hybrid DFT (HSE06) run on LiMo2O4 (C2/c, #15) finished: calculated direct band gap = 1.54 eV